Computed values

## BaNi [P63/mmc]
PBEsol results
volume of the unit cell: 103.0 Å³
number of atoms in the cell: 4
volume per atom: 25.75 Å³

## K2IrCl2Br4 [C2/m]
PBEsol results
volume of the conventional unit cell (18 atoms): 500.6 Å³

## InGa4P2Bi3 [R3m]
HSE06 results
conventional cell volume (hexagonal axes): 845.2 Å³
number of atoms in the cell: 30
volume per atom: 28.17 Å³

## MnCoNiZn [F-43m]
HISS results
remark: doubtful
unit-cell volume (Z = 4): 208.4 Å³

## Fe2VS4 [Cc]
r²SCAN+rVV10 results
unit cell volume (28 atoms): 463.1 Å³

## BiO2 [C2/c]
vdW-DF-cx results
cell volume (24 atoms): 339.6 Å³

## CaSc3Ni8 [R3m]
r2SCAN results
volume of the conventional unit cell (hexagonal axes, 36 atoms): 495.0 Å³

## InGa3TeSeS2 [P3m1]
PBE+D3(BJ) results
unit cell volume: 202.7 Å³
number of formula units Z: 1

## TiSiAs [P4/nmm]
r2SCAN results
unit cell volume: 94.26 Å³
number of atoms in the cell: 6
volume per atom: 15.71 Å³

## L12 TaRh3
PET-MAD-S 1.6 (machine-learned potential) results
volume of the unit cell (4 atoms): 57.87 Å³
volume per atom: 14.47 Å³

## Ga3AsS3 [R3m]
r²SCAN+rVV10 results
conventional cell volume (hexagonal axes, Z = 3): 447.3 Å³
volume per atom: 21.30 Å³

## MnIr3Ga4 [Im-3m]
r2SCAN results
remark: not the ground state
volume of the conventional unit cell: 223.0 Å³
number of atoms in the cell: 16